Computed values

Within r²SCAN with HSE06 band edges, gallium-site magnesium (Mg_{Ga}) in chalcopyrite Ga2AsP (at the chemical potential limit most favorable to the defect) is found to have a formation energy with Fermi level at valence band top (charge 0) of 1.25 eV and a formation energy with Fermi level at valence band top (charge -1) of 1.29 eV. A mercury vacancy (V_{Hg}) in monoclinic HgCd2S3 (space group Cc) (at the chemical potential limit most favorable to the defect) was studied in r²SCAN+rVV10 with HSE06 band edges (remark: further charges may be stable), where its formation energy with Fermi level at valence band top (charge +2) equals 1.30 eV, its formation energy with Fermi level at valence band top (charge 0) equals 2.36 eV, its formation energy with Fermi level at valence band top (charge -1) equals 3.00 eV and its formation energy with Fermi level at valence band top (charge -2) equals 3.69 eV. Within r²SCAN with HSE06 band edges, silicon-site boron (B_{Si}) in rhombohedral Si5O(PO4)6 (space group R-3) (Wyckoff position 6c at (0, 0, 0.43), growth conditions giving the defect its lowest formation energy) (remark: further charges may be stable) is found to have a formation energy with Fermi level at valence band top (charge 0) of 1.68 eV and a formation energy with Fermi level at valence band top (charge -1) of 3.72 eV. Within r²SCAN with HSE06 band edges, Li on Sr's site in SrCa(CO3)2 (space group Pmc21) (in the growth that favours it most) (remark: further charges may be stable) is found to have a formation energy with Fermi level at valence band top (charge 0) of 1.45 eV and a formation energy with Fermi level at valence band top (charge -1) of 3.35 eV. Within r²SCAN with HSE06 band edges, interstitial H in HfZrO4 (space group Cmmm) (in the growth that favours it most) (remark: further charges may be stable) is found to have a formation energy with Fermi level at valence band top (charge +1) of -1.94 eV and a formation energy with Fermi level at valence band top (charge -1) of 5.98 eV. Arsenic-site germanium (Ge_{As}) in monoclinic Ti2RhIrAs2 (space group Pm) (Wyckoff site 1b, x = 0.62, y = 0.5, z = 0.38, growth conditions minimizing the defect formation energy) was studied in r²SCAN with HSE06 band edges, where its formation energy with Fermi level at valence band top (charge 0) equals 0.33 eV and its formation energy with Fermi level at valence band top (charge -1) equals 0.35 eV. Within r²SCAN+rVV10 with HSE06 band edges, a hydrogen interstitial (H_{i}) in tetragonal Ag2InGaTe4 (space group I-4) (at the chemical potential limit most favorable to the defect) is found to have a formation energy with Fermi level at valence band top (charge +1) of 1.20 eV and a formation energy with Fermi level at valence band top (charge -1) of 2.49 eV. Within r²SCAN with HSE06 band edges, Al on Zn's site in ZnWO4 (space group P2/c) (in the growth that favours it most) (remark: further charges may be stable) is found to have a formation energy with Fermi level at valence band top (charge +1) of -2.94 eV and a formation energy with Fermi level at valence band top (charge 0) of 0.97 eV. An indium interstitial (In_{i}) in zinc-blende InN (in equilibrium with the host's decomposition products) was studied in r²SCAN with HSE06 band edges (remark: further charges may be stable), where its formation energy with Fermi level at valence band top (charge +2) equals 1.66 eV, its formation energy with Fermi level at valence band top (charge +1) equals 2.10 eV and its formation energy with Fermi level at valence band top (charge 0) equals 2.57 eV. P vacancy in SrCa4P8 (space group C2/m) (site 4i at 0.45 0 0.34, in the growth that favours it most) was studied in r²SCAN with HSE06 band edges, where its formation energy with Fermi level at valence band top (charge +3) equals 1.01 eV, its formation energy with Fermi level at valence band top (charge +2) equals 0.42 eV, its formation energy with Fermi level at valence band top (charge +1) equals 0.39 eV, its formation energy with Fermi level at valence band top (charge 0) equals 2.23 eV and its formation energy with Fermi level at valence band top (charge -1) equals 4.16 eV. Within r²SCAN with HSE06 band edges, yttrium on the aluminum site (Y_{Al}) in YAM (Y4Al2O9) (4e site, x = 0.35, y = 0.68, z = 0.89, in the growth limit that most favours the defect) is found to have a formation energy with Fermi level at valence band top (charge +2) of 0.08 eV, a formation energy with Fermi level at valence band top (charge +1) of 0.44 eV, a formation energy with Fermi level at valence band top (charge 0) of 1.73 eV, a formation energy with Fermi level at valence band top (charge -1) of 7.42 eV and a formation energy with Fermi level at valence band top (charge -2) of 13.20 eV. Within r²SCAN+rVV10 with HSE06 band edges, a hydrogen interstitial (H_{i}) in orthorhombic Zn5Te4S (space group Imm2) (at the chemical potential limit most favorable to the defect) is found to have a formation energy with Fermi level at valence band top (charge +1) of 0.91 eV, a formation energy with Fermi level at valence band top (charge 0) of 2.34 eV and a formation energy with Fermi level at valence band top (charge -1) of 2.81 eV. A cadmium interstitial (Cd_{i}) in orthorhombic CdBeSe2 (space group Pna2_1) (at the chemical potential limit most favorable to the defect) was studied in r²SCAN with HSE06 band edges, where its formation energy with Fermi level at valence band top (charge +2) equals -0.38 eV, its formation energy with Fermi level at valence band top (charge +1) equals 1.46 eV, its formation energy with Fermi level at valence band top (charge 0) equals 3.62 eV, its formation energy with Fermi level at valence band top (charge -1) equals 6.40 eV and its formation energy with Fermi level at valence band top (charge -2) equals 9.25 eV. Pt vacancy in Ba5Pt2O9 (space group P321) (site 2d at 1/3 2/3 0.9, in the growth that favours it most) was studied in r²SCAN with HSE06 band edges, where its formation energy with Fermi level at valence band top (charge +1) equals 3.38 eV and its formation energy with Fermi level at valence band top (charge -4) equals 8.30 eV. Aluminum-site vanadium in tetragonal AgAl3As2Se2 (space group P-4m2) (2f site at (0.5, 0.5, 0.26), at the chemical potential limit giving the lowest defect formation energy) was studied in r²SCAN with HSE06 band edges (remark: further charges may be stable), where its formation energy with Fermi level at valence band top (charge +2) equals 1.26 eV, its formation energy with Fermi level at valence band top (charge +1) equals 0.80 eV, its formation energy with Fermi level at valence band top (charge 0) equals 1.05 eV, its formation energy with Fermi level at valence band top (charge -1) equals 2.45 eV and its formation energy with Fermi level at valence band top (charge -2) equals 5.34 eV. Within r²SCAN with HSE06 band edges, scandium-site magnesium (Mg_{Sc}) in orthorhombic YScO3 (space group Ibca) (Wyckoff site 8b, x = 0.25, y = 0.25, z = 0.25, growth conditions minimizing the defect formation energy) is found to have a formation energy with Fermi level at valence band top (charge +1) of 1.46 eV, a formation energy with Fermi level at valence band top (charge 0) of 1.84 eV and a formation energy with Fermi level at valence band top (charge -1) of 2.86 eV.